DFT results

| Formula | Space group | Method | Remark | Result |
|---|---|---|---|---|
| Mn4FePt3 | No. 47 | SevenNet-l3i5 (machine-learned potential) | doubtful: it relaxed to a cell whose proportions differ from the given one's by over 8% | Voigt–Reuss–Hill shear modulus 60.00 GPa; Young's modulus E in the Hill approximation 161.5 GPa; Poisson's ratio νH in the Hill approximation 0.346; polycrystalline longitudinal sound velocity 4.518 km s⁻¹; transverse acoustic velocity vT in polycrystalline form 2.195 km s⁻¹; elastic Debye temperature θD 302.2 K |
| AgGaTe2 | I-42d | DFT (PBEsol) | - | Voigt–Reuss–Hill shear modulus 18.15 GPa; Young's modulus E in the Hill approximation 48.47 GPa; elastic stiffness constant C11 65.69 GPa; elastic stiffness constant C12 41.57 GPa; elastic stiffness constant C13 41.44 GPa; elastic stiffness constant C33 62.12 GPa |
| Cd2HgS3 | No. 156 | DFT-LDA | - | Voigt–Reuss–Hill shear modulus 17.52 GPa; Young's modulus E in the Hill approximation 48.19 GPa; elastic stiffness constant C11 94.56 GPa; elastic stiffness constant C12 53.14 GPa; elastic stiffness constant C13 46.92 GPa |
| Rh3Sn4 | C2/m | SevenNet-l3i5 (machine-learned potential) | - | Voigt–Reuss–Hill shear modulus 23.88 GPa; Young's modulus E in the Hill approximation 66.23 GPa; Poisson's ratio νH in the Hill approximation 0.387; polycrystalline longitudinal sound velocity 3.769 km s⁻¹; transverse acoustic velocity vT in polycrystalline form 1.619 km s⁻¹; elastic Debye temperature θD 199.3 K |
| MoCoRh5In | No. 47 | PET-OMat-S (machine-learned potential) | - | Voigt–Reuss–Hill shear modulus 108.4 GPa; Young's modulus E in the Hill approximation 275.1 GPa; Poisson's ratio νH in the Hill approximation 0.269; polycrystalline longitudinal sound velocity 5.526 km s⁻¹; transverse acoustic velocity vT in polycrystalline form 3.107 km s⁻¹; elastic Debye temperature θD 422.1 K |
| NaLiTlSb | No. 160 | PET-OMat-S (machine-learned potential) | - | Voigt–Reuss–Hill shear modulus 6.43 GPa; Young's modulus E in the Hill approximation 16.83 GPa; elastic stiffness constant C11 40.13 GPa; elastic stiffness constant C12 12.65 GPa; elastic stiffness constant C13 7.64 GPa; elastic stiffness constant C33 14.26 GPa |
| MgFePt2 | No. 47 | PET-OMat-S (machine-learned potential) | - | Voigt–Reuss–Hill shear modulus 70.16 GPa; Young's modulus E in the Hill approximation 184.1 GPa; Poisson's ratio νH in the Hill approximation 0.312; polycrystalline longitudinal sound velocity 4.436 km s⁻¹; transverse acoustic velocity vT in polycrystalline form 2.320 km s⁻¹; elastic Debye temperature θD 313.5 K |
| KGaPH | No. 156 | DFT (PBEsol) | - | Voigt–Reuss–Hill shear modulus 26.41 GPa; Young's modulus E in the Hill approximation 64.66 GPa; elastic stiffness constant C11 106.7 GPa; elastic stiffness constant C12 28.72 GPa; elastic stiffness constant C13 19.80 GPa |